1. Pt2AgZn2 (space group P4/mbm): DFT-PBEsol unit cell volume 152.1 Å³, number of formula units Z 2
2. In5P2AsBi2 (space group Cm): PET-OMAD-S (machine-learned potential) unit cell volume (Z = 2) 606.7 Å³